First-principles data

Calculations on Pd2PtGa (space group Fmmm) with r²SCAN yield a distance to the convex hull of 8 meV per atom, a cohesive energy of the solid of 4.67 eV atom⁻¹, an electronic density of states at the Fermi level N(EF) of 0.57 per eV per atom, a band-structure Sommerfeld coefficient γ_band of 5.36 mJ/(mol K²), a D_calc of 13.35 g/cm^3 and a heat of formation with spin-orbit effects included of -0.479 eV atom⁻¹.
With r²SCAN, we obtain for La5In2Ge2 (space group No. 64) a distance to the convex hull of 90 meV per atom, a cohesive energy of the solid of 4.29 eV atom⁻¹, an electronic density of states at the Fermi level N(EF) of 0.87 per eV per atom, a band-structure Sommerfeld coefficient γ_band of 18.45 mJ/(mol K²) and a D_calc of 6.35 g/cm^3.
With r²SCAN, we obtain for LaRhP (space group No. 194) a distance to the convex hull of 20 meV per atom, a cohesive energy of the solid of 5.63 eV atom⁻¹, an electronic density of states at the Fermi level N(EF) of 0.77 per eV per atom, a band-structure Sommerfeld coefficient γ_band of 5.49 mJ/(mol K²) and a D_calc of 7.31 g/cm^3.
Calculations on Y4NiTe (space group No. 62) with r²SCAN yield a distance to the convex hull of 36 meV per atom, a cohesive energy of the solid of 4.54 eV atom⁻¹, an electronic density of states at the Fermi level N(EF) of 0.59 per eV per atom, a band-structure Sommerfeld coefficient γ_band of 8.34 mJ/(mol K²), a D_calc of 5.71 g/cm^3 and a heat of formation with spin-orbit effects included of -0.636 eV atom⁻¹.
With r2SCAN+rVV10, we obtain for BaLaCl4 (space group No. 15) a distance to the convex hull of 24 meV per atom, a cohesive energy of the solid of 4.73 eV atom⁻¹, an electronic density of states at the Fermi level N(EF) of 0.08 per eV per atom, a band-structure Sommerfeld coefficient γ_band of 1.14 mJ/(mol K²) and a D_calc of 3.92 g/cm^3.
Calculations on Mn2CrVTe6 (space group No. 146) with r2SCAN+rVV10 yield a distance to the convex hull of 40 meV per atom, a cohesive energy of the solid of 3.54 eV atom⁻¹, an electronic density of states at the Fermi level N(EF) of 0.31 per eV per atom, a band-structure Sommerfeld coefficient γ_band of 7.2 mJ/(mol K²), a D_calc of 6.38 g/cm^3 and a heat of formation with spin-orbit effects included of -0.469 eV atom⁻¹.
Calculations on Y3NiRu2 (space group No. 123) with r²SCAN yield a distance to the convex hull of 4 meV per atom, a cohesive energy of the solid of 5.28 eV atom⁻¹, an electronic density of states at the Fermi level N(EF) of 0.35 per eV per atom, a band-structure Sommerfeld coefficient γ_band of 4.92 mJ/(mol K²) and a D_calc of 7.53 g/cm^3.
Calculations on MnNi2AgN (space group No. 123) with r²SCAN yield a distance to the convex hull of 74 meV per atom, a cohesive energy of the solid of 4.20 eV atom⁻¹, an electronic density of states at the Fermi level N(EF) of 0.33 per eV per atom, a band-structure Sommerfeld coefficient γ_band of 3.90 mJ/(mol K²) and a D_calc of 8.47 g/cm^3.
Calculations on Pd2HfGa (space group No. 59) with r²SCAN yield a distance to the convex hull of 29 meV per atom, a cohesive energy of the solid of 5.10 eV atom⁻¹, an electronic density of states at the Fermi level N(EF) of 0.58 per eV per atom, a band-structure Sommerfeld coefficient γ_band of 5.52 mJ/(mol K²), a D_calc of 11.91 g/cm^3 and a heat of formation with spin-orbit effects included of -0.748 eV atom⁻¹.
With r²SCAN, we obtain for Ag7Se3F (space group Cm) a distance to the convex hull of 66 meV per atom, a cohesive energy of the solid of 2.86 eV atom⁻¹, an electronic density of states at the Fermi level N(EF) of 0.14 per eV per atom, a band-structure Sommerfeld coefficient γ_band of 3.6 mJ/(mol K²) and a D_calc of 7.84 g/cm^3.
Calculations on Ta5Cr4Ru (space group P4/mmm) with r²SCAN yield a distance to the convex hull of 69 meV per atom, a cohesive energy of the solid of 6.07 eV atom⁻¹, an electronic density of states at the Fermi level N(EF) of 0.58 per eV per atom, a band-structure Sommerfeld coefficient γ_band of 13.8 mJ/(mol K²), a D_calc of 13.47 g/cm^3 and a heat of formation with spin-orbit effects included of -0.080 eV atom⁻¹.
With r2SCAN+rVV10, we obtain for In3Te (space group No. 44) a distance to the convex hull of 73 meV per atom, a cohesive energy of the solid of 2.76 eV atom⁻¹, an electronic density of states at the Fermi level N(EF) of 0.31 per eV per atom, a band-structure Sommerfeld coefficient γ_band of 2.92 mJ/(mol K²), a D_calc of 6.79 g/cm^3 and a heat of formation with spin-orbit effects included of -0.145 eV atom⁻¹.